| compound | space group | theory | remark | result |
|---|---|---|---|---|
| IrBr3 | C2/m | r²SCAN+SOC | - | intrinsic Seebeck coefficient at 900 K with DOS scattering -260 μV K⁻¹ |
| Tl2Pt2O7 | Fd-3m | r²SCAN+SOC | The undoped crystal's own electrons and holes change the coefficient by 10 μV/K or more up to 10¹⁹ per cm³ at 900 K, and the second set's often at heavier doping and lower temperature too. Those values hang on the gap, and on giving electrons and holes the same relaxation time. r2SCAN usually makes a gap too narrow. HSE06 gives these bands a gap of 1.70 eV | intrinsic Seebeck coefficient at 600 K with DOS scattering -698 μV K⁻¹; intrinsic Seebeck coefficient at 900 K with DOS scattering -488 μV K⁻¹ |